{"formula": "orthorhombic Cd2HgSe3", "sg": "Fdd2, No. 43", "xc": "r2SCANh", "net moment per formula unit [μB]": 0.00}
{"formula": "monoclinic GeN8Si5", "sg": "Cc, No. 9", "xc": "r2SCAN", "net moment per formula unit [μB]": 0.00}
{"formula": "monoclinic BiMnO6Te", "sg": "C2, No. 5", "xc": "r2SCAN+U", "net moment per formula unit [μB]": 4.00}
{"formula": "monoclinic AuF3Fe2", "sg": "C2, No. 5", "xc": "r2SCAN", "net moment per formula unit [μB]": 0.00}
{"formula": "tetragonal triberyllium diphosphide", "sg": "I-42d, No. 122", "xc": "r2SCAN", "net moment per formula unit [μB]": 0.00}
{"formula": "orthorhombic lead hafnium oxide", "sg": "Imma, No. 74", "xc": "PBE", "net moment per formula unit [μB]": 0.00}
{"formula": "orthorhombic O5TaTiTl", "sg": "Pnma, No. 62", "xc": "HSE06+D3", "net moment per formula unit [μB]": 0.00}
{"formula": "MnInAlO4", "sg": "Imma", "xc": "PBE+U", "net moment per formula unit [μB]": 0.00}
{"formula": "Mg2OsH6", "sg": "P-3m1", "xc": "r2SCAN", "net moment per formula unit [μB]": 0.00}
{"formula": "alpha-iron(III) oxide-hydroxide", "xc": "r2SCAN+U+rVV10", "net moment per formula unit [μB]": 0.00}
{"formula": "monoclinic Fe2O7Si2", "sg": "C2/c, No. 15", "xc": "r2SCAN", "net moment per formula unit [μB]": 0.00}
{"formula": "triclinic Pt2Se8TaV", "sg": "P-1, No. 2", "xc": "optB88-vdW", "remark": "another spin order may be lower", "net moment per formula unit [μB]": 1.81}
{"formula": "CoPt5", "sg": "C2/m", "xc": "r2SCAN", "net moment per formula unit [μB]": 3.75}
{"formula": "orthorhombic P16Pt16SrY15", "sg": "Fmm2, No. 42", "xc": "r2SCAN", "net moment per formula unit [μB]": 0.00}
{"formula": "Li2AgF4", "sg": "Aea2", "xc": "r2SCAN", "net moment per formula unit [μB]": 0.00}
{"formula": "Mo4Co3Cu3", "sg": "P3m1", "xc": "r2SCAN", "remark": "another spin order may be lower", "net moment per formula unit [μB]": 4.28}